First-principles data

Crystal & Space group & Method & Result \\
\hline
Zr$_{3}$SbS$_{8}$ & R-3m & r2SCAN+rVV10 & ⟨V$_{Bader}$⟩(Zr) 12.4 Å^3; ⟨V$_{Bader}$⟩(Sb) 16.3 Å^3; ⟨V$_{Bader}$⟩(S) 28.7 Å^3 \\
BaNd$_{2}$FeS$_{5}$ & I4/mcm & r²SCAN & ⟨V$_{Bader}$⟩(Ba) 25.9 Å^3; ⟨V$_{Bader}$⟩(Nd) 18.5 Å^3; ⟨V$_{Bader}$⟩(Fe) 12.3 Å^3; ⟨V$_{Bader}$⟩(S) 27.0 Å^3 \\
ordered ZnBr$_{0.5}$Cl$_{1.5}$ & Pmm2 & r2SCAN+rVV10 & ⟨V$_{Bader}$⟩(Zn) 12.7 Å^3; ⟨V$_{Bader}$⟩(Br) 33.9 Å^3; ⟨V$_{Bader}$⟩(Cl) 29.5 Å^3 \\
MnCrI$_{4}$ & C2/m & r2SCAN+U+rVV10 & ⟨V$_{Bader}$⟩(Mn) 13.5 Å^3; ⟨V$_{Bader}$⟩(Cr) 13.5 Å^3; ⟨V$_{Bader}$⟩(I) 43.3 Å^3 \\
Mg3IrSn3 & P63/mmc & r²SCAN & ⟨V$_{Bader}$⟩(Mg) 6.6 Å^3; ⟨V$_{Bader}$⟩(Ir) 39.3 Å^3; ⟨V$_{Bader}$⟩(Sn) 30.1 Å^3 \\
TlCaVCl6 & P312 & r2SCAN+U+rVV10 & ⟨V$_{Bader}$⟩(Tl) 32.6 Å^3; ⟨V$_{Bader}$⟩(Ca) 13.2 Å^3; ⟨V$_{Bader}$⟩(V) 9.4 Å^3; ⟨V$_{Bader}$⟩(Cl) 32.8 Å^3 \\
Sc$_{4}$PbC$_{2}$S & P-6m2 & r²SCAN & ⟨V$_{Bader}$⟩(Sc) 10.4 Å^3; ⟨V$_{Bader}$⟩(Pb) 34.6 Å^3; ⟨V$_{Bader}$⟩(C) 18.5 Å^3; ⟨V$_{Bader}$⟩(S) 23.3 Å^3 \\
Sr2Ni3PtSb4 & P-4m2 & r²SCAN & ⟨V$_{Bader}$⟩(Sr) 18.4 Å^3; ⟨V$_{Bader}$⟩(Ni) 16.3 Å^3; ⟨V$_{Bader}$⟩(Pt) 24.5 Å^3; ⟨V$_{Bader}$⟩(Sb) 25.6 Å^3 \\